* orthorhombic Ag1 Au4 Ga1 (space group Cmmm, #65): GAM cell volume 220.9 Å³, number of atoms in the cell 12
* rhombohedral titanium difluoride (TiF₂) (space group R3m, #160): rVV10 cell volume (hexagonal axes, 9 atoms) 106.4 Å³, volume per atom 11.82 Å³
* orthorhombic cadmium sulphide (CdS) (space group Cmc2₁, #36): GGA-PBEsol volume of the conventional unit cell (Z = 8) 397.0 Å³
* GaBNP (space group Pmc21): LAK conventional cell volume 96.81 Å³, number of formula units Z 2